[r2SCAN] Sc₃RhGaAl₂Ge₂ [Amm2, #38]: nearest-neighbour Rh–Al distance = 2.55 angstrom, nearest-neighbour Al–Ge distance = 2.59 angstrom, nearest-neighbour Ga–Ge distance = 2.60 angstrom, nearest-neighbour Sc–Rh distance = 2.74 angstrom
[r2SCAN] Cm₅Re₂O₁₂ [C2/m, #12]: nearest-neighbour Re–O distance = 1.96 angstrom, nearest-neighbour distance d(Cm–O) = 2.32 angstrom
[r2SCAN] TiNb5Ru10B4 [P4/m]: nearest-neighbour Ru–B distance = 2.16 angstrom, nearest-neighbour Ti–Ru distance = 2.60 angstrom, nearest-neighbour Nb–Ru distance = 2.62 angstrom, nearest-neighbour Nb–B distance = 2.66 angstrom
[r2SCAN] Ce₅Ir₄ [Pnma, #62]: nearest-neighbour Ce–Ir distance = 2.76 angstrom, nearest-neighbour spacing d(Ir–Ir) = 2.78 angstrom
[r2SCAN] SrCPH₆I₃ [Pm, #6]: nearest-neighbour C–H distance = 1.09 angstrom, nearest-neighbour P–H distance = 1.40 angstrom, nearest-neighbour H–I distance = 2.88 angstrom, nearest-neighbour Sr–I distance = 3.24 angstrom
[r2SCAN+rVV10] Er₇FeI₁₂ [R3̄, #148]: nearest-neighbour Er–Fe distance = 2.55 angstrom, nearest-neighbour Er–I distance = 2.99 angstrom
[r2SCAN] ZrTiCo₂Sb₂ [Pm, #6]: nearest-neighbour Co–Sb distance = 2.51 angstrom, nearest-neighbour Ti–Co distance = 2.51 angstrom, nearest-neighbour Zr–Co distance = 2.57 angstrom
[r2SCAN] TaRhIrZn [I4̄m2, #119]: nearest-neighbour Rh–Zn distance = 2.69 angstrom, nearest-neighbour Ta–Ir distance = 2.69 angstrom, nearest-neighbour Ta–Rh distance = 2.69 angstrom
[r2SCAN+U+rVV10] MgVBr₄ [P2/m, #10]: nearest-neighbour V–Br distance = 2.65 angstrom, nearest-neighbour Mg–Br distance = 2.66 angstrom
[r2SCAN+U] BaCoCm₂O₅ [Immm, #71]: nearest-neighbour Co–O distance = 1.90 angstrom, nearest-neighbour distance d(Cm–O) = 2.33 angstrom, nearest-neighbour Ba–O distance = 2.95 angstrom
[r2SCAN] ZrTaPd₄ [Cmmm, #65]: nearest-neighbour spacing d(Pd–Pd) = 2.74 angstrom, nearest-neighbour Ta–Pd distance = 2.76 angstrom, nearest-neighbour Zr–Pd distance = 2.77 angstrom
[r2SCAN] La₁₁Pd₄Al₉ [Cmmm, #65]: nearest-neighbour spacing d(Al–Al) = 2.84 angstrom, nearest-neighbour Pd–Al distance = 2.85 angstrom, nearest-neighbour La–Pd distance = 2.97 angstrom, nearest-neighbour La–Al distance = 3.30 angstrom
[r2SCAN+rVV10] C₁₃H₁₄Br₂ [P1̄, #2]: nearest-neighbour C–H distance = 1.08 angstrom, nearest-neighbour spacing d(C–C) = 1.46 angstrom, nearest-neighbour C–Br distance = 1.93 angstrom
[r2SCAN+rVV10] ZnInGaSe₄ [I4̄, #82]: nearest-neighbour Ga–Se distance = 2.42 angstrom, nearest-neighbour Zn–Se distance = 2.47 angstrom, nearest-neighbour In–Se distance = 2.59 angstrom
[r2SCAN] Ti4Mo2C3Sb3 [C2/c]: nearest-neighbour Mo–C distance = 2.11 angstrom, nearest-neighbour Ti–C distance = 2.14 angstrom, nearest-neighbour Ti–Sb distance = 2.83 angstrom
[r2SCAN] La₄Pt₇ [C222, #21]: nearest-neighbour spacing d(Pt–Pt) = 2.74 angstrom, nearest-neighbour La–Pt distance = 2.90 angstrom